cubic Al1 Cu2 Mo1 (space group F-43m); SevenNet-0 (machine-learned potential); unit cell volume (16 atoms) 216.2 Å³; volume per atom 13.51 Å³
orthorhombic C2 Si1 Ti1 (space group Pmm2); rev-vdW-DF2; unit-cell volume (Z = 1) 45.05 Å³